Simulation summary

We ran r2SCAN+rVV10 on Zn2AuInTe4 (space group Pc) and found that its magnetic moment is 0.00 μB/formula unit. When Fe2B (space group C2/m) is calculated with WC (remark: another spin order may be lower), the magnetic moment is 3.99 μB/formula unit.